Q: What does r2SCAN+rVV10 give for melt-quenched amorphous Al0.54B0.26Si0.2O1.6 (remark: a learned potential made the glass; this method failed its lab check; its conductivities tend to be low)?
A: The AF thermal conductivity at 100 K is 0.436 W/(m K), the AF thermal conductivity at 150 K is 0.639 W/(m K), the AF thermal conductivity at 200 K is 0.788 W/(m K), the AF thermal conductivity at 250 K is 0.897 W/(m K), the AF thermal conductivity at 400 K is 1.08 W/(m K) and the AF thermal conductivity at 500 K is 1.15 W/(m K).

Task: estimate the r2SCAN+rVV10 result for melt-quenched amorphous Hf0.54Si0.24Al0.11Ti0.11O1.945 (remark: a learned potential made the glass; this method failed its lab check; its conductivities tend to be low).
Answer: AF thermal conductivity at 100 K 0.343 W/(m K), AF thermal conductivity at 150 K 0.479 W/(m K), AF thermal conductivity at 200 K 0.582 W/(m K), AF thermal conductivity at 250 K 0.660 W/(m K), AF thermal conductivity at 400 K 0.793 W/(m K) and AF thermal conductivity at 500 K 0.838 W/(m K)

Q: What does r2SCAN+rVV10 give for amorphous Hf60Ta29Al11 oxide (remark: a learned potential made the glass; this method failed its lab check; its conductivities tend to be low)?
A: The AF thermal conductivity at 100 K is 0.378 W/(m K), the AF thermal conductivity at 150 K is 0.522 W/(m K), the AF thermal conductivity at 200 K is 0.634 W/(m K), the AF thermal conductivity at 250 K is 0.718 W/(m K), the AF thermal conductivity at 400 K is 0.859 W/(m K) and the AF thermal conductivity at 500 K is 0.905 W/(m K).

Task: estimate the r2SCAN+rVV10 result for melt-quenched amorphous Si0.4Al0.36La0.24O1.7 (remark: a learned potential made the glass; this method failed its lab check; its conductivities tend to be low).
Answer: AF thermal conductivity at 100 K 0.380 W/(m K), AF thermal conductivity at 150 K 0.533 W/(m K), AF thermal conductivity at 200 K 0.643 W/(m K), AF thermal conductivity at 250 K 0.722 W/(m K), AF thermal conductivity at 400 K 0.858 W/(m K) and AF thermal conductivity at 500 K 0.904 W/(m K)

Task: estimate the r2SCAN+rVV10 result for amorphous Si70Al30 oxynitride with 67% N (remark: a learned potential made the glass; this method failed its lab check; its conductivities tend to be low).
Answer: AF thermal conductivity at 100 K 0.501 W/(m K), AF thermal conductivity at 150 K 0.803 W/(m K), AF thermal conductivity at 200 K 1.03 W/(m K), AF thermal conductivity at 250 K 1.21 W/(m K), AF thermal conductivity at 400 K 1.51 W/(m K) and AF thermal conductivity at 500 K 1.61 W/(m K)

Task: estimate the r2SCAN+rVV10 result for melt-quenched amorphous silicon oxynitride (N/(N+O) = 0.32) (remark: a learned potential made the glass; this method failed its lab check; its conductivities tend to be low).
Answer: AF thermal conductivity at 100 K 0.447 W/(m K), AF thermal conductivity at 150 K 0.673 W/(m K), AF thermal conductivity at 200 K 0.838 W/(m K), AF thermal conductivity at 250 K 0.961 W/(m K), AF thermal conductivity at 400 K 1.18 W/(m K) and AF thermal conductivity at 500 K 1.26 W/(m K)

Q: What does r2SCAN+rVV10 give for melt-quenched amorphous silicon lanthanum oxynitride (La/(Si+La) = 0.19, N/(N+O) = 0.16) (remark: a learned potential made the glass; this method failed its lab check; its conductivities tend to be low)?
A: The AF thermal conductivity at 600 K is 0.934 W/(m K).

Task: estimate the r2SCAN+rVV10 result for melt-quenched amorphous hafnium lanthanum silicon oxynitride (La/(Hf+La+Si) = 0.39, Si/(Hf+La+Si) = 0.11, N/(N+O) = 0.13) (remark: a learned potential made the glass; this method failed its lab check; its conductivities tend to be low).
Answer: AF thermal conductivity at 100 K 0.381 W/(m K), AF thermal conductivity at 150 K 0.506 W/(m K), AF thermal conductivity at 200 K 0.597 W/(m K), AF thermal conductivity at 250 K 0.661 W/(m K), AF thermal conductivity at 400 K 0.761 W/(m K) and AF thermal conductivity at 500 K 0.791 W/(m K)

Q: What does r2SCAN+rVV10 give for melt-quenched amorphous Hf0.48Y0.35Al0.11Ti0.06O1.77 (remark: a learned potential made the glass; this method failed its lab check; its conductivities tend to be low)?
A: The AF thermal conductivity at 600 K is 0.986 W/(m K).

Task: estimate the r2SCAN+rVV10 result for melt-quenched amorphous Si0.5Ti0.25Zr0.25O2 (remark: a learned potential made the glass; this method failed its lab check; its conductivities tend to be low).
Answer: AF thermal conductivity at 100 K 0.405 W/(m K), AF thermal conductivity at 150 K 0.555 W/(m K), AF thermal conductivity at 200 K 0.661 W/(m K), AF thermal conductivity at 250 K 0.738 W/(m K), AF thermal conductivity at 400 K 0.878 W/(m K) and AF thermal conductivity at 500 K 0.928 W/(m K)

Task: estimate the r2SCAN+rVV10 result for melt-quenched amorphous silicon aluminum oxynitride (Al/(Si+Al) = 0.41, N/(N+O) = 0.59) (remark: a learned potential made the glass; this method failed its lab check; its conductivities tend to be low).
Answer: AF thermal conductivity at 100 K 0.495 W/(m K), AF thermal conductivity at 150 K 0.793 W/(m K), AF thermal conductivity at 200 K 1.02 W/(m K), AF thermal conductivity at 250 K 1.19 W/(m K), AF thermal conductivity at 400 K 1.49 W/(m K) and AF thermal conductivity at 500 K 1.60 W/(m K)

Q: What does r2SCAN+rVV10 give for melt-quenched amorphous C-Si-H (22 at.% Si and 21 at.% H, balance C, 2.175 g/cc) (remark: a learned potential made the glass; this method failed its lab check; its conductivities tend to be low)?
A: The AF thermal conductivity at 600 K is 1.03 W/(m K).

Q: What does r2SCAN+rVV10 give for melt-quenched amorphous Si0.6Zn0.4O1.6 (remark: a learned potential made the glass; this method failed its lab check; its conductivities tend to be low)?
A: The AF thermal conductivity at 100 K is 0.387 W/(m K), the AF thermal conductivity at 150 K is 0.507 W/(m K), the AF thermal conductivity at 200 K is 0.589 W/(m K), the AF thermal conductivity at 250 K is 0.648 W/(m K), the AF thermal conductivity at 400 K is 0.753 W/(m K) and the AF thermal conductivity at 500 K is 0.792 W/(m K).

Task: estimate the r2SCAN+rVV10 result for amorphous Hf58Sc23Al19 oxide (remark: a learned potential made the glass; this method failed its lab check; its conductivities tend to be low).
Answer: AF thermal conductivity at 100 K 0.393 W/(m K), AF thermal conductivity at 150 K 0.565 W/(m K), AF thermal conductivity at 200 K 0.699 W/(m K), AF thermal conductivity at 250 K 0.797 W/(m K), AF thermal conductivity at 400 K 0.957 W/(m K) and AF thermal conductivity at 500 K 1.01 W/(m K)

Task: estimate the r2SCAN+rVV10 result for melt-quenched amorphous hafnium aluminum oxynitride (Al/(Hf+Al) = 0.3, N/(N+O) = 0.5) (remark: a learned potential made the glass; this method failed its lab check; its conductivities tend to be low).
Answer: AF thermal conductivity at 100 K 0.351 W/(m K), AF thermal conductivity at 150 K 0.495 W/(m K), AF thermal conductivity at 200 K 0.613 W/(m K), AF thermal conductivity at 250 K 0.704 W/(m K), AF thermal conductivity at 400 K 0.860 W/(m K) and AF thermal conductivity at 500 K 0.911 W/(m K)

Q: What does r2SCAN+rVV10 give for melt-quenched amorphous silicon strontium oxynitride (Sr/(Si+Sr) = 0.19, N/(N+O) = 0.56) (remark: a learned potential made the glass; this method failed its lab check; its conductivities tend to be low)?
A: The AF thermal conductivity at 600 K is 1.11 W/(m K).

Q: What does r2SCAN+rVV10 give for melt-quenched amorphous B0.45C0.1N0.45 (1.925 g/cc) (remark: a learned potential made the glass; this method failed its lab check; its conductivities tend to be low)?
A: The AF thermal conductivity at 100 K is 0.373 W/(m K), the AF thermal conductivity at 150 K is 0.626 W/(m K), the AF thermal conductivity at 200 K is 0.881 W/(m K), the AF thermal conductivity at 250 K is 1.12 W/(m K), the AF thermal conductivity at 400 K is 1.64 W/(m K) and the AF thermal conductivity at 500 K is 1.86 W/(m K).

Task: estimate the r2SCAN+rVV10 result for melt-quenched amorphous Ta0.8Bi0.2O2.3 (remark: a learned potential made the glass; this method failed its lab check; its conductivities tend to be low).
Answer: AF thermal conductivity at 100 K 0.337 W/(m K), AF thermal conductivity at 150 K 0.449 W/(m K), AF thermal conductivity at 200 K 0.530 W/(m K), AF thermal conductivity at 250 K 0.590 W/(m K), AF thermal conductivity at 400 K 0.691 W/(m K) and AF thermal conductivity at 500 K 0.725 W/(m K)

Q: What does r2SCAN+rVV10 give for melt-quenched amorphous In0.84Si0.1Sn0.06O1.58 (remark: a learned potential made the glass; this method failed its lab check; its conductivities tend to be low)?
A: The AF thermal conductivity at 600 K is 0.820 W/(m K).

Task: estimate the r2SCAN+rVV10 result for amorphous Si73Ca16Al11 oxide (remark: a learned potential made the glass; this method failed its lab check; its conductivities tend to be low).
Answer: AF thermal conductivity at 100 K 0.435 W/(m K), AF thermal conductivity at 150 K 0.599 W/(m K), AF thermal conductivity at 200 K 0.712 W/(m K), AF thermal conductivity at 250 K 0.794 W/(m K), AF thermal conductivity at 400 K 0.939 W/(m K) and AF thermal conductivity at 500 K 0.992 W/(m K)

Q: What does r2SCAN+rVV10 give for amorphous Si44Ca40Al16 oxide (remark: a learned potential made the glass; this method failed its lab check; its conductivities tend to be low)?
A: The AF thermal conductivity at 100 K is 0.465 W/(m K), the AF thermal conductivity at 150 K is 0.626 W/(m K), the AF thermal conductivity at 200 K is 0.728 W/(m K), the AF thermal conductivity at 250 K is 0.797 W/(m K), the AF thermal conductivity at 400 K is 0.911 W/(m K) and the AF thermal conductivity at 500 K is 0.950 W/(m K).

Q: What does r2SCAN+rVV10 give for melt-quenched amorphous Zn0.6Ge0.2W0.2O1.6 (remark: a learned potential made the glass; this method failed its lab check; its conductivities tend to be low)?
A: The AF thermal conductivity at 600 K is 0.710 W/(m K).

Q: What does r2SCAN+rVV10 give for melt-quenched amorphous Al0.8Li0.2O1.3 (remark: a learned potential made the glass; this method failed its lab check; its conductivities tend to be low)?
A: The AF thermal conductivity at 100 K is 0.565 W/(m K), the AF thermal conductivity at 150 K is 0.894 W/(m K), the AF thermal conductivity at 200 K is 1.15 W/(m K), the AF thermal conductivity at 250 K is 1.33 W/(m K), the AF thermal conductivity at 400 K is 1.64 W/(m K) and the AF thermal conductivity at 500 K is 1.74 W/(m K).

Q: What does r2SCAN+rVV10 give for melt-quenched amorphous Si0.2As0.44Se0.36 (remark: a learned potential made the glass; this method failed its lab check; its conductivities tend to be low)?
A: The AF thermal conductivity at 100 K is 0.126 W/(m K), the AF thermal conductivity at 150 K is 0.135 W/(m K), the AF thermal conductivity at 200 K is 0.140 W/(m K), the AF thermal conductivity at 250 K is 0.142 W/(m K), the AF thermal conductivity at 400 K is 0.146 W/(m K) and the AF thermal conductivity at 500 K is 0.147 W/(m K).

Task: estimate the r2SCAN+rVV10 result for melt-quenched amorphous Sn0.42In0.37Zn0.21O1.6 (remark: a learned potential made the glass; this method failed its lab check; its conductivities tend to be low).
Answer: AF thermal conductivity at 100 K 0.449 W/(m K), AF thermal conductivity at 150 K 0.586 W/(m K), AF thermal conductivity at 200 K 0.681 W/(m K), AF thermal conductivity at 250 K 0.746 W/(m K), AF thermal conductivity at 400 K 0.846 W/(m K) and AF thermal conductivity at 500 K 0.876 W/(m K)

Task: estimate the r2SCAN+rVV10 result for amorphous Ta52Sc26Hf17Si5 oxide (remark: a learned potential made the glass; this method failed its lab check; its conductivities tend to be low).
Answer: AF thermal conductivity at 100 K 0.381 W/(m K), AF thermal conductivity at 150 K 0.531 W/(m K), AF thermal conductivity at 200 K 0.643 W/(m K), AF thermal conductivity at 250 K 0.726 W/(m K), AF thermal conductivity at 400 K 0.864 W/(m K) and AF thermal conductivity at 500 K 0.909 W/(m K)

Task: estimate the r2SCAN+rVV10 result for amorphous Si54Mg29La11K6 oxide (remark: a learned potential made the glass; this method failed its lab check; its conductivities tend to be low).
Answer: AF thermal conductivity at 600 K 0.936 W/(m K)

Q: What does r2SCAN+rVV10 give for melt-quenched amorphous Ge0.39P0.12Se0.27S0.22 (remark: a learned potential made the glass; this method failed its lab check; its conductivities tend to be low)?
A: The AF thermal conductivity at 600 K is 0.210 W/(m K).

Q: What does r2SCAN+rVV10 give for melt-quenched amorphous Sb0.18Se0.82 (remark: a learned potential made the glass; this method failed its lab check; its conductivities tend to be low)?
A: The AF thermal conductivity at 600 K is 0.140 W/(m K).

Task: estimate the r2SCAN+rVV10 result for amorphous Zn78Ga12Al10 oxide (remark: a learned potential made the glass; this method failed its lab check; its conductivities tend to be low).
Answer: AF thermal conductivity at 600 K 0.840 W/(m K)

Task: estimate the r2SCAN+rVV10 result for melt-quenched amorphous Zn0.5Ga0.27Si0.17Ge0.06O1.365 (remark: a learned potential made the glass; this method failed its lab check; its conductivities tend to be low).
Answer: AF thermal conductivity at 100 K 0.431 W/(m K), AF thermal conductivity at 150 K 0.548 W/(m K), AF thermal conductivity at 200 K 0.622 W/(m K), AF thermal conductivity at 250 K 0.670 W/(m K), AF thermal conductivity at 400 K 0.746 W/(m K) and AF thermal conductivity at 500 K 0.770 W/(m K)

Task: estimate the r2SCAN+rVV10 result for melt-quenched amorphous Ta0.54Y0.29Zr0.17O2.125 (remark: a learned potential made the glass; this method failed its lab check; its conductivities tend to be low).
Answer: AF thermal conductivity at 100 K 0.414 W/(m K), AF thermal conductivity at 150 K 0.566 W/(m K), AF thermal conductivity at 200 K 0.675 W/(m K), AF thermal conductivity at 250 K 0.754 W/(m K), AF thermal conductivity at 400 K 0.882 W/(m K) and AF thermal conductivity at 500 K 0.922 W/(m K)